- hexagonal TiS (titanium(II) sulfide) (P63/mmc): LAK cell volume 61.08 Å³, number of formula units Z 2
- tetragonal Na2MoOF5 (I4mm): PET-OMat-S (machine-learned potential) volume of the unit cell 350.2 Å³, number of atoms in the cell 18